- Mn2TiO6 (space group No. 162): HSE (remark: without scattering by spins) lattice thermal conductivity along a at 300 K by the Boltzmann equation in HSE06 10.72 W/(m K), lattice thermal conductivity along b at 300 K by the Boltzmann equation in HSE06 10.72 W/(m K), lattice thermal conductivity along c at 300 K by the Boltzmann equation in HSE06 9.10 W/(m K), mean lattice thermal conductivity with one isotope of each element at 300 K by the Boltzmann equation in HSE06 10.22 W/(m K), lattice thermal conductivity in its best direction at 300 K by the Boltzmann equation in HSE06 10.72 W/(m K)
- ZnIn2SnO6 (space group No. 146): HSE lattice thermal conductivity along a at 300 K by the Boltzmann equation in HSE06 6.50 W/(m K), lattice thermal conductivity along b at 300 K by the Boltzmann equation in HSE06 6.50 W/(m K), lattice thermal conductivity along c at 300 K by the Boltzmann equation in HSE06 5.94 W/(m K), free path beyond which half of the heat is carried at 300 K by the Boltzmann equation in HSE06 52.9 nm, mean lattice thermal conductivity with one isotope of each element at 300 K by the Boltzmann equation in HSE06 6.35 W/(m K), share of the heat-carrying phonons' scattering that is by four-phonon collisions at 300 K by the Boltzmann equation in HSE06 9.9 %